Task: estimate the GGA-PBEsol result for tetragonal HgMgC4N4S4 [#82].
Answer: cell volume V 587.2 Å³, number of formula units Z 2 and volume per atom 20.97 Å³